First-principles data

## orthorhombic Cr6B (Cmcm, No. 63)
r2SCAN results
conventional cell volume: 332.1 Å³
number of formula units Z: 4

## monoclinic LaLuSc2O6 (Pm, No. 6)
PBE results
conventional cell volume: 136.5 Å³
number of atoms in the cell: 10

## Sc2Si3 (Imm2)
MACE-MPA-0 (machine-learned potential) results
conventional cell volume (10 atoms): 177.0 Å³

## chalcopyrite LiGaTe2
r2SCAN+rVV10 results
conventional cell volume (16 atoms): 471.7 Å³
volume per atom: 29.48 Å³

## orthorhombic Co3Ga2Ge (Cmmm, No. 65)
r2SCAN results
conventional cell volume: 168.1 Å³
number of formula units Z: 2
volume per atom: 14.01 Å³

## monoclinic InAlGa2P3As (Pm, No. 6)
PBEsol results
conventional cell volume: 176.4 Å³
number of atoms in the cell: 8
volume per atom: 22.05 Å³

## orthorhombic Sc3Ta3Al2N2 (Amm2, No. 38)
PET-OMAD-S (machine-learned potential) results
conventional cell volume (Z = 2): 307.4 Å³

## tetragonal CdHgZn2S4 (I-4, No. 82)
LDA results
conventional cell volume (16 atoms): 337.8 Å³

## Ti2MoAl2 (C2/m)
MS0 results
conventional cell volume (10 atoms): 159.6 Å³

## YCdIO6 (P-31c)
r2SCAN results
conventional cell volume (18 atoms): 242.5 Å³

## tetragonal In2Ga3N5 (I-4m2, No. 119)
r2SCAN results
conventional cell volume: 258.9 Å³
number of atoms in the cell: 20

## paramontroseite VO2 (Pnma, No. 62)
MACE-MPA-0 (machine-learned potential) results
remark: doubtful: it relaxed to a cell whose proportions differ from the given one's by over 8%
conventional cell volume: 137.0 Å³
number of formula units Z: 4

## cubic WPt7 (Fm-3m, No. 225)
HSE06 results
conventional cell volume (Z = 4): 484.9 Å³
volume per atom: 15.15 Å³

## Cd3ZnTe2S2 (Cmm2)
PET-MAD-S 1.6+D3(BJ) (machine-learned potential) results
conventional cell volume: 445.5 Å³
number of formula units Z: 2
volume per atom: 27.84 Å³

## Zr23O4N28 (C2/m)
r2SCAN results
conventional cell volume: 1517 Å³
number of formula units Z: 2
volume per atom: 13.79 Å³

## L12 AuAg3 (Pm-3m, No. 221)
r2SCAN results
conventional cell volume: 69.21 Å³
number of formula units Z: 1

## ZrCoH2 (Cmmm)
PBE results
conventional cell volume: 140.8 Å³
number of formula units Z: 4

## Pt15CdSi8 (I-4m2)
r2SCAN results
conventional cell volume (Z = 2): 754.6 Å³

## orthorhombic CuHg3S4 (Pmm2, No. 25)
PET-OMAD-S (machine-learned potential) results
conventional cell volume: 181.8 Å³
number of formula units Z: 1

## Mg2LuTaO6 (P4/mmm)
SevenNet-l3i5 (machine-learned potential) results
conventional cell volume (Z = 1): 135.3 Å³

## orthorhombic Mn2Mg5Ga (Pbam, No. 55)
r2SCAN results
conventional cell volume (16 atoms): 302.4 Å³

## monoclinic Nb2Mo4C5 (C2/m, No. 12)
r2SCAN results
conventional cell volume (Z = 2): 256.5 Å³

## monoclinic K3H5P4O14 (C2/c, No. 15)
r2SCAN results
conventional cell volume: 1308 Å³
number of atoms in the cell: 104
volume per atom: 12.58 Å³

## orthorhombic CdSnSb2 (Amm2, No. 38)
PBEsol results
conventional cell volume: 1102 Å³
number of formula units Z: 8